First-principles data

| compound | space group | functional | result |
|---|---|---|---|
| Sc$_{5}$HfAs$_{6}$ | C2/m | DFT (r2SCAN) | scandium 3d occupation number per atom 1.8; hafnium 5d occupation number per atom 2.9; arsenic 4s occupation number per atom 1.6; DOS-weighted average of E − E$_{F}$ over occupied As 4s states -11.28 eV; arsenic 4p occupation number per atom 4.0; DOS-weighted average of E − E$_{F}$ over occupied As 4p states -3.23 eV |
| La3Rh2Zn4 | C2/m | DFT (r2SCAN) | lanthanum 5d occupation number per atom 2.5; DOS-weighted average of E − E$_{F}$ over occupied La 5d states -2.19 eV; lanthanum 4f occupation number per atom 0.2; DOS-weighted average of E − E$_{F}$ over occupied La 4f states -1.66 eV; rhodium 4d occupation number per atom 8.5; DOS-weighted average of E − E$_{F}$ over occupied Rh 4d states -2.26 eV |
| La$_{4}$SiAs$_{2}$Se | P2/m | r2SCAN+rVV10 | lanthanum 5d occupation number per atom 2.0; lanthanum 4f occupation number per atom 0.2; DOS-weighted average of E − E$_{F}$ over occupied La 4f states -1.53 eV; silicon 3p occupation number per atom 3.1; DOS-weighted average of E − E$_{F}$ over occupied Si 3p states -0.84 eV; arsenic 4s occupation number per atom 1.5 |
| bromobenzeneboronic acid (C$_{6}$H$_{6}$BBrO$_{2}$) | P-1 | r2SCAN+rVV10 | carbon 2p occupation number per atom 2.9; occupied C 2p band centre relative to the VBM -4.24 eV; hydrogen 1s occupation number per atom 0.6; occupied H 1s band centre relative to the VBM -5.93 eV; boron 2p occupation number per atom 1.3; occupied B 2p band centre relative to the VBM -5.32 eV |
| Ce$_{2}$AcPt$_{4}$ | Immm | DFT (r2SCAN) | actinium 5f occupation number per atom 0.4; DOS-weighted average of E − E$_{F}$ over occupied Ac 5f states -2.96 eV; platinum 5d occupation number per atom 8.9; DOS-weighted average of E − E$_{F}$ over occupied Pt 5d states -3.30 eV |
| Au$_{3}$Sn$_{2}$Bi | P2$_{1}$/m | DFT (r2SCAN) | gold 5d occupation number per atom 9.6; DOS-weighted average of E − E$_{F}$ over occupied Au 5d states -4.86 eV; tin 5s occupation number per atom 1.7; DOS-weighted average of E − E$_{F}$ over occupied Sn 5s states -7.06 eV; tin 5p occupation number per atom 2.6; DOS-weighted average of E − E$_{F}$ over occupied Sn 5p states -3.44 eV |
| Ca2TiWO6 | P21/c | r2SCAN+U | titanium 3d occupation number per atom 2.0; occupied Ti 3d band centre relative to the VBM -5.19 eV; tungsten 5d occupation number per atom 3.6; occupied W 5d band centre relative to the VBM -4.44 eV; oxygen 2p occupation number per atom 5.1; occupied O 2p band centre relative to the VBM -4.50 eV |
| PdSe2Cl6 | C2/c | r2SCAN+rVV10 | palladium 4d occupation number per atom 8.9; occupied Pd 4d band centre relative to the VBM -1.78 eV; selenium 4p occupation number per atom 3.4; chlorine 3p occupation number per atom 5.2; occupied Cl 3p band centre relative to the VBM -2.57 eV |
| La$_{6}$As$_{2}$PSe$_{3}$ | C2/m | r2SCAN+rVV10 | lanthanum 5d occupation number per atom 2.0; lanthanum 4f occupation number per atom 0.2; DOS-weighted average of E − E$_{F}$ over occupied La 4f states -2.38 eV; arsenic 4s occupation number per atom 1.4; DOS-weighted average of E − E$_{F}$ over occupied As 4s states -10.56 eV; arsenic 4p occupation number per atom 3.7 |
| Na$_{3}$NiH$_{5}$ | Cmcm | DFT (r2SCAN) | nickel 3d occupation number per atom 8.9; occupied Ni 3d band centre relative to the VBM -2.19 eV; hydrogen 1s occupation number per atom 1.4; occupied H 1s band centre relative to the VBM -4.32 eV |
| Hf$_{3}$Zr$_{2}$Sn | Cmmm | DFT (r2SCAN) | tin 5p occupation number per atom 3.1; DOS-weighted average of E − E$_{F}$ over occupied Sn 5p states -3.02 eV |
| Ni$_{5}$Pd$_{5}$Pt$_{2}$ | C2/m | DFT (r2SCAN) | nickel 3d occupation number per atom 8.7; DOS-weighted average of E − E$_{F}$ over occupied Ni 3d states -2.05 eV; palladium 4d occupation number per atom 9.3; DOS-weighted average of E − E$_{F}$ over occupied Pd 4d states -3.11 eV; platinum 5d occupation number per atom 9.0; DOS-weighted average of E − E$_{F}$ over occupied Pt 5d states -3.52 eV |
| MgPtCuAu | Pmmm | DFT (r2SCAN) | platinum 5d occupation number per atom 9.3; DOS-weighted average of E − E$_{F}$ over occupied Pt 5d states -3.24 eV; copper 3d occupation number per atom 9.8; DOS-weighted average of E − E$_{F}$ over occupied Cu 3d states -2.71 eV; gold 5d occupation number per atom 9.7; DOS-weighted average of E − E$_{F}$ over occupied Au 5d states -5.26 eV |
| trigonal RbK₂Gd(AsO₄)₂ | #164 | DFT (r2SCAN) | oxygen 2p occupation number per atom 5.0; occupied O 2p band centre relative to the VBM -1.96 eV |
| U3Cu4Ge4 | Immm | DFT (r2SCAN) | germanium 4s occupation number per atom 1.3; DOS-weighted average of E − E$_{F}$ over occupied Ge 4s states -8.88 eV; germanium 4p occupation number per atom 3.0; DOS-weighted average of E − E$_{F}$ over occupied Ge 4p states -2.96 eV |
| BaPd$_{4}$BiAs$_{2}$ | P4/mmm | DFT (r2SCAN) | barium 5p occupation number per atom 6.0; DOS-weighted average of E − E$_{F}$ over occupied Ba 5p states -13.95 eV; palladium 4d occupation number per atom 9.3; DOS-weighted average of E − E$_{F}$ over occupied Pd 4d states -3.19 eV; bismuth 6s occupation number per atom 1.8; DOS-weighted average of E − E$_{F}$ over occupied Bi 6s states -11.25 eV |
| KSr$_{2}$Ta$_{3}$O$_{10}$ | P4/mmm | DFT (r2SCAN) | potassium 3p occupation number per atom 6.0; occupied K 3p band centre relative to the VBM -11.67 eV; tantalum 5d occupation number per atom 2.4; occupied Ta 5d band centre relative to the VBM -3.44 eV; oxygen 2p occupation number per atom 5.0; occupied O 2p band centre relative to the VBM -2.09 eV |
| Pd6Pt2Cu | C2/m | DFT (r2SCAN) | palladium 4d occupation number per atom 9.3; DOS-weighted average of E − E$_{F}$ over occupied Pd 4d states -2.55 eV; platinum 5d occupation number per atom 8.9; DOS-weighted average of E − E$_{F}$ over occupied Pt 5d states -3.05 eV; copper 3d occupation number per atom 9.8; DOS-weighted average of E − E$_{F}$ over occupied Cu 3d states -1.96 eV |
| C$_{12}$H$_{10}$CdCl$_{2}$N$_{2}$O$_{6}$ | P2$_{1}$/c | r2SCAN+rVV10 | nitrogen 2p occupation number per atom 3.6; occupied N 2p band centre relative to the VBM -3.98 eV; hydrogen 1s occupation number per atom 0.6; occupied H 1s band centre relative to the VBM -6.02 eV; cadmium 4d occupation number per atom 10; occupied Cd 4d band centre relative to the VBM -5.89 eV |
| MgGa$_{2}$GeO$_{6}$ | C2/c | DFT (r2SCAN) | gallium 4s occupation number per atom 0.5; occupied Ga 4s band centre relative to the VBM -5.55 eV; gallium 4p occupation number per atom 0.7; occupied Ga 4p band centre relative to the VBM -3.47 eV; germanium 4s occupation number per atom 0.6; occupied Ge 4s band centre relative to the VBM -7.41 eV |
| CoMnP$_{4}$O$_{12}$ | C2/c | r2SCAN+U | oxygen 2p occupation number per atom 5.0; occupied O 2p band centre relative to the VBM -4.26 eV |
| YRhGe$_{3}$ | I4mm | DFT (r2SCAN) | yttrium 4d occupation number per atom 2.0; DOS-weighted average of E − E$_{F}$ over occupied Y 4d states -3.09 eV; rhodium 4d occupation number per atom 8.4; DOS-weighted average of E − E$_{F}$ over occupied Rh 4d states -3.47 eV; germanium 4s occupation number per atom 1.4; DOS-weighted average of E − E$_{F}$ over occupied Ge 4s states -8.93 eV |
| La$_{2}$NiIr$_{3}$Sn$_{4}$ | P-4m2 | DFT (r2SCAN) | lanthanum 5d occupation number per atom 2.1; DOS-weighted average of E − E$_{F}$ over occupied La 5d states -2.42 eV; lanthanum 4f occupation number per atom 0.2; DOS-weighted average of E − E$_{F}$ over occupied La 4f states -1.66 eV; nickel 3d occupation number per atom 8.9; DOS-weighted average of E − E$_{F}$ over occupied Ni 3d states -1.93 eV |
| Mg$_{3}$Rh$_{13}$ | Amm2 | DFT (r2SCAN) | rhodium 4d occupation number per atom 8.3; DOS-weighted average of E − E$_{F}$ over occupied Rh 4d states -2.88 eV |